First-principles data

When Cu2SiO3 (I4/mmm) is calculated with r2SCAN, the unit cell volume is 769.4 Å³, the number of formula units Z is 8 and the volume per atom is 16.03 Å³. We ran r2SCAN on AgAuSn8 (C222) and found that its volume of the conventional unit cell (20 atoms) is 511.5 Å³. We ran r²SCAN+D3(BJ) on As2Sb2S3 (R-3m) (remark: doubtful: it relaxed to a cell whose proportions differ from the given one's by over 8%) and found that its unit cell volume (hexagonal axes) is 504.8 Å³ and its number of atoms in the cell is 21. We ran r²SCAN+rVV10 on L12 MnNi3 (Pm-3m) and found that its conventional cell volume is 44.31 Å³ and its number of formula units Z is 1. When Ba4Zn (I4/m) is calculated with HSEsol, the cell volume V (Z = 2) is 492.1 Å³. We ran r2SCAN on VMoN3 (Cmcm) and found that its cell volume V is 195.0 Å³ and its number of formula units Z is 4. When AlGaZn (P4mm) is calculated with LDA, the unit cell volume is 49.16 Å³ and the number of formula units Z is 1. We ran PBEsol on MoWNb (P3m1) and found that its unit cell volume is 48.08 Å³ and its number of formula units Z is 1. We ran r2SCAN on rock salt zirconium nitride and found that its unit cell volume is 96.22 Å³, its number of atoms in the cell is 8 and its volume per atom is 12.03 Å³. When Co4PrB (P6/mmm) is calculated with PBE, the cell volume is 155.0 Å³ and the number of atoms in the cell is 12. We ran r²SCAN+D3(BJ) on Hf3S2Te4 (P3m1) and found that its unit cell volume (9 atoms) is 249.8 Å³ and its volume per atom is 27.75 Å³. We ran SevenNet-l3i5+D3(BJ) (machine-learned potential) on ScAlO3 (C2/m) and found that its volume of the conventional unit cell is 226.5 Å³ and its number of formula units Z is 4. When MoPO4 (Cmcm) is calculated with r²SCAN+U, the unit-cell volume (24 atoms) is 284.2 Å³. When Al2ZnSe2S2 (P2) is calculated with r2SCAN, the unit cell volume is 155.8 Å³ and the number of formula units Z is 1. When Cs2SrCaCl6 (Fm-3m) is calculated with r2SCAN, the unit cell volume is 1358 Å³, the number of formula units Z is 4 and the volume per atom is 33.94 Å³. We ran revTPSS on TaNbC (P3m1) and found that its unit cell volume (Z = 1) is 41.68 Å³. When Bi2Mg4Se (P4/mmm) is calculated with PET-OMat-S (machine-learned potential), the unit cell volume is 203.7 Å³ and the number of formula units Z is 1. We ran PET-OMat-S (machine-learned potential) on HfZr5N6 (C2/m) and found that its volume of the conventional unit cell (Z = 2) is 289.4 Å³. We ran MACE-MPA-0 (machine-learned potential) on Ag2ThSr2S5 (C2/m) and found that its volume of the unit cell is 500.0 Å³ and its number of atoms in the cell is 20. When C4H14Cl4N2Pd (P21/c) is calculated with r²SCAN+rVV10, the cell volume V (Z = 2) is 507.5 Å³ and the volume per atom is 10.15 Å³. We ran r2SCAN on GaDy4SbS9 (Aea2) and found that its unit cell volume (120 atoms) is 2633 Å³. We ran optB88-vdW on AuCuSn8 (C222) and found that its conventional cell volume (20 atoms) is 511.7 Å³. When SrSnS2 (P21/c) is calculated with r²SCAN+rVV10, the unit cell volume (Z = 4) is 416.0 Å³ and the volume per atom is 26.00 Å³. When ordered Mg0.75Zn0.25Se (R-3m) is calculated with BLYP, the unit-cell volume (hexagonal axes, 24 atoms) is 516.0 Å³.